Calculated properties

compound & symmetry & functional & remark & result \\
\hline
Na$_{7}$CuMo$_{4}$O$_{16}$ & P2/m, No. 10 & DFT (r2SCAN) & - & unit cell volume 363.7 Å³; number of atoms in the cell 28; volume per atom 12.99 Å³ \\
Cd$_{3}$ZnS$_{4}$ & Cm, No. 8 & DFT (r2SCAN) & - & conventional cell volume 382.3 Å³; number of formula units Z 2 \\
Ta$_{7}$Rh$_{6}$ & R$\bar{3}$m, No. 166 & DFT (r2SCAN) & - & unit-cell volume (hexagonal axes, Z = 3) 625.4 Å³; volume per atom 16.04 Å³ \\
BeZnCd$_{4}$S$_{6}$ & Cm, No. 8 & hybrid DFT (HSE06) & - & unit cell volume (Z = 2) 533.0 Å³ \\
Ge5C7 & P3m1 & PET-OMAD-S (machine-learned potential) & - & unit cell volume (12 atoms) 135.1 Å³ \\
CH$_{4}$N$_{2}$Te & Pnma, No. 62 & r2SCAN+D3(BJ) & - & unit cell volume (Z = 4) 435.2 Å³; volume per atom 13.60 Å³ \\
ilmenite-type potassium metaantimonate & - & vdW-DF3-opt2 & - & unit-cell volume (hexagonal axes, Z = 6) 465.6 Å³ \\
InAl$_{2}$N$_{3}$ & Pm, No. 6 & DFT (PBE) & - & volume of the unit cell (Z = 2) 147.3 Å³ \\
LiGa$_{2}$Ge & Fm$\bar{3}$m, No. 225 & PET-MAD-S 1.6 (machine-learned potential) & - & volume of the unit cell (Z = 4) 282.0 Å³; volume per atom 17.63 Å³ \\
KSbSe$_{2}$ & P$\bar{1}$, No. 2 & r2SCAN+rVV10 & - & unit cell volume (Z = 4) 483.7 Å³ \\
Co$_{3}$Bi$_{2}$S$_{2}$ & C2/m, No. 12 & MACE-MPA-0 (machine-learned potential) & - & unit cell volume (Z = 4) 506.1 Å³ \\
CH$_{8}$N$_{4}$O$_{4}$S & P$\bar{1}$, No. 2 & rVV10 & doubtful: the cell isn't fully relaxed & cell volume V (36 atoms) 319.5 Å³; volume per atom 8.876 Å³ \\
RuCo$_{6}$Ni & Pm, No. 6 & DFT (PBEsol) & - & volume of the conventional unit cell (Z = 1) 86.54 Å³ \\
LiGaSTe & Cc, No. 9 & DFT (PBEsol) & - & cell volume V 386.3 Å³; number of formula units Z 4; volume per atom 24.14 Å³ \\
GaSb & Pa-3 & DFT (PBEsol) & - & volume of the unit cell (Z = 8) 416.0 Å³ \\
SrCo$_{2}$Si$_{2}$ & Cmcm, No. 63 & DFT (r2SCAN) & - & volume of the unit cell 366.8 Å³; number of formula units Z 4 \\
SrBi16Ni7O48 & C2/m & r2SCAN+U & - & cell volume 1858 Å³; number of atoms in the cell 144 \\
Zr$_{4}$RhIn & P4/mmm, No. 123 & DFT (r2SCAN) & - & unit cell volume (Z = 2) 249.0 Å³; volume per atom 20.75 Å³ \\
tin monosulfide & Pnma, No. 62 & DFT (PBE) & - & unit cell volume 204.5 Å³; number of formula units Z 4 \\
Ti2IrNiCu2Al2 & P-4m2 & DFT (r2SCAN) & - & unit cell volume 107.4 Å³; number of formula units Z 1; volume per atom 13.43 Å³ \\
Cr2V3O6 & C2/m & r2SCAN+U & - & cell volume V (Z = 2) 222.9 Å³ \\
TaRh$_{5}$Ga$_{4}$ & P4/mmm, No. 123 & DFT (PBEsol) & - & unit cell volume 137.8 Å³; number of formula units Z 1 \\
germanium dioxide & I4/m, No. 87 & PBE+D3(BJ) & - & unit cell volume 280.3 Å³; number of formula units Z 8 \\
BaSrPI & R3m, No. 160 & DFT-LDA & - & unit cell volume (hexagonal axes) 413.3 Å³; number of formula units Z 3 \\
MgZnSSe & R3m, No. 160 & PET-MAD-S 1.6 (machine-learned potential) & - & unit cell volume (hexagonal axes) 273.0 Å³; number of formula units Z 3 \\
Zn3In2S6 & P3m1 & r2SCAN+D4 & - & conventional cell volume (Z = 1) 234.6 Å³ \\
Ti5NbC3 & C2/m & DFT (r2SCAN) & - & volume of the unit cell (72 atoms) 969.1 Å³ \\
NbW2CN2 & P-6m2 & PET-OMAD-S (machine-learned potential) & - & unit cell volume 62.11 Å³; number of formula units Z 1 \\
X2-scandium oxyorthosilicate & - & r2SCAN+rVV10 & - & cell volume (64 atoms) 741.8 Å³ \\
ordered In$_{0.5}$Ga$_{0.5}$Te & Pmn2$_{1}$, No. 31 & PET-OMAD-S (machine-learned potential) & - & unit cell volume (8 atoms) 219.5 Å³ \\
ScTi$_{4}$Te$_{8}$ & R$\bar{3}$m, No. 166 & r2SCAN+rVV10 & - & cell volume V (hexagonal axes) 1064 Å³; number of formula units Z 3 \\
Cs$_{8}$Au$_{3}$Cl$_{4}$F & R$\bar{3}$m, No. 166 & r2SCAN+rVV10 & - & unit-cell volume (hexagonal axes, 48 atoms) 1968 Å³ \\